Calculated properties

- AlTeS2 (space group R-3m): r2SCAN daylight transmittance of a 10 nm film 56 %, width of the hyperbolic region 0.80 eV, mean imaginary dielectric constant ε₂ due to interband transitions at wavelengths of 800 to 2500 nm 3.5